DFT results

According to r2SCAN, crystalline Pt3W on top of a-Al2O3, interfacial oxygen 4.5 nm⁻² (remark: a learned potential made the glass; this method failed its lab check) has an eWF of 6.090 eV.